Calculated properties

CaBr<sub>2</sub>·6H<sub>2</sub>O (P321) was studied in r²SCAN+rVV10, where its Ca phonon band center equals 196 cm⁻¹, its O phonon band center equals 379 cm⁻¹, its H phonon band center equals 1638 cm⁻¹ and its Br phonon band center equals 83 cm⁻¹.